Task: estimate the r2SCAN+U result for Na2BaMn(PO4)2 (space group P-3m1, No. 164).
Answer: mn* parallel to the (001) plane 0.54 m_0 and effective electron mass in the c direction 0.50 m_0

Q: What does r2SCAN's bands fitted to HSE06's (with spin-orbit coupling) give for ordered ZnTe0.125Se0.875 (space group F-43m, No. 216)?
A: The energy gap Eg of the band structure used, at the HSE06+SOC level is 1.89 eV.

Q: What does PBEsol+SOC give for Li2IrSi3 (space group P63/mmc, No. 194)?
A: The high-energy cut-off of the phonon spectrum is 68 meV.

Q: What does r2SCAN+rVV10 and r2SCAN give for sodium tetrabromogallate (space group Pnma, No. 62)?
A: The position of the strongest infrared absorption band is 255 cm^-1, the intensity of the strongest IR band is 120 km/mol, the sum of infrared (IR) band intensities is 542 km/mol and the max. polar LO freq. is 304 cm^-1.

Q: What does r2SCAN meta-GGA give for SrPd2P2 (space group P4/mmm, No. 123)?
A: The unscreened free-carrier plasma energy ħω_p is 4.45 eV, the smallest principal value of unscreened ħω_p is 4.32 eV, the lowest plasmon energy is 15.03 eV, the absorptance averaged over the solar spectrum in the opaque limit is 47 %, the T_lum (film thickness 10 nm) is 38 % and the hyperbolic spectral bandwidth Δ(ħω) is 0.00 eV.

Task: estimate the r2SCAN meta-GGA result for PrGa2Al2 (space group I4/mmm, No. 139).
Answer: volume-specific absorption cross-section σ_abs/V of a small sphere in H₂O (400–700 nm) 12 μm²/μm³ and volume-specific absorption cross-section σ_abs/V of a small sphere in H₂O (700–1350 nm) 3.9 μm²/μm³

Task: estimate the DFT (PBEsol) result for BaSrCuO2F2 (space group Cmcm, No. 63).
Answer: density of states N(E) averaged over approximately EF ± 0.4 eV 0.160 states/eV per atom, arithmetic mean of the Voigt and Reuss shear moduli 42.35 GPa, Young's modulus E in the Hill approximation 110.4 GPa, Poisson's ratio (Hill) 0.304, aggregate compressional wave velocity VP 5.191 km/s and polycrystalline shear wave velocity 2.757 km/s

Q: What does r2SCAN+rVV10 give for C16H12O5 (space group P-1, No. 2)?
A: The electron effective mass m* is 3.10 m_0.

Task: estimate the DFT-LDA result for PtAu (space group R-3m, No. 166).
Answer: minimum optical phonon frequency ω_min at the Γ point (imaginary modes negative) 69.84 cm^-1

Q: What does r2SCAN meta-GGA give for BaSr2Pd9 (space group R-3m)?
A: The EFG Vzz (Ba) is 10.5 ×10²¹ V/m², the ηQ(Ba) is 0.00, the absolute value of eQV_zz/h at the barium nucleus is 60.2 MHz, the highest NQR transition frequency for Ba is 30.1 MHz, the EFG Vzz (Sr) is 1.38 ×10²¹ V/m² and the ηQ(Sr) is 0.00.

Q: What does r2SCAN meta-GGA give for Cm2O2(SO4) (space group C2/c, No. 15)?
A: The formation energy relative to the convex hull is 0.0 meV atom⁻¹, the atomisation energy per atom is 5.87 eV/atom, the crystallographic density Dx is 8.99 g/cc, the net magnetisation is 0.00 μB per formula unit and the formation energy with SOC is -2.788 eV/atom.

Task: estimate the r2SCAN+U result for K3V3O8 (space group P-3m1, No. 164).
Answer: distance between the nearest vanadium and oxygen atoms 1.65 angstrom and distance between the nearest potassium and oxygen atoms 2.57 angstrom

Q: What does r2SCAN meta-GGA give for Ta2Cu (space group Fmmm, No. 69)?
A: The minimum optical phonon frequency ω_min at the Γ point (imaginary modes negative) is 88.41 cm^-1.

Q: What does r2SCAN+rVV10 with HSE06 band edges give for H in an interstitial position (H_i) in BiGaTe (space group Cm, No. 8) (in the growth that favours it most)?
A: The defect formation energy at mid-gap is 1.50 eV.

Q: What does DFT (PBEsol) give for Co2IrAl4 (space group R-3m) (on the lattice of Co2NiAl4)?
A: The B0 is 205 GPa.

Q: What does r2SCAN with HSE06 band edges give for a Sn-for-Bi substitution (Sn_Bi) in α-dibismuth trimolybdenum dodecaoxide (site 4e at 0.09 0.13 0.42, in the growth that favours it most)?
A: The charge-state 0 formation energy (EF at the VB maximum) is 1.96 eV and the charge-state -1 formation energy (EF at the VB maximum) is 3.89 eV.

Task: estimate the r2SCAN shifted to the HSE06 gap result for Cs2PuO2F4 (space group C2/m, No. 12).
Answer: threshold energy for direct absorption of 1 per micrometer 5.74 eV, theoretical absorption onset relative to the band gap 1.77 eV, threshold energy for direct absorption of 10 per micrometer 5.84 eV, optical absorption coefficient for vertical transitions at a wavelength of 589 nm 0.00 per μm and maximum theoretical PV efficiency for a 0.5-micrometer-thick absorber (direct absorption only) 0.0 %

Task: estimate the r2SCAN meta-GGA result for α-tribasic sodium phosphate.
Answer: E_form -2.37 eV/atom
When it is measured, the formation enthalpy is -1917.4 kJ/mol (298 K).

Q: What does r2SCAN meta-GGA give for La3Ni2B2N3 (space group I4/mmm, No. 139)?
A: The La 5d electron count per atom (filled states) is 1.6, the barycentre of the filled part of the La 5d band referenced to the Fermi energy is -3.01 eV, the La 4f electron count per atom (filled states) is 0.2, the barycentre of the filled part of the La 4f band referenced to the Fermi energy is -2.54 eV, the Ni 3d electron count per atom (filled states) is 8.8 and the barycentre of the filled part of the Ni 3d band referenced to the Fermi energy is -2.50 eV.

Q: What does r2SCAN meta-GGA give for NaMnP (space group P4/nmm, No. 129)?
A: The E_form is -0.71 eV/atom.

Task: estimate the HSE06@PBE result for ZrSnS2Se2 (space group P3m1, No. 156) (+2.4% biaxial strain in the (0001) plane).
Answer: theoretical lowest direct band-gap energy E_dir 2.041 eV

Q: What does DFT (PBEsol) give for Y2TiIrSi2 (space group P-4m2, No. 115)?
A: The net magnetic moment μ is 0.13 μB/atom.

Task: estimate the MEAM (force field) result for Fe6MnCo2 (space group R-3).
Answer: arithmetic mean of the Voigt and Reuss shear moduli 77.46 GPa, Young's modulus E in the Hill approximation 203.4 GPa, maximum zone-centre vibrational frequency of the computational cell 292.4 cm^-1, ΔE_mix vs. P-3m1 Fe2Co and P-3m1 Fe2Mn -21.75 meV atom⁻¹, Poisson's ratio (Hill) 0.313 and aggregate compressional wave velocity VP 5.942 km/s

Task: estimate the r2SCAN meta-GGA result for the (10-1) surface plane of MnCoSi2 (space group P21, No. 4).
Answer: work function 4.77 eV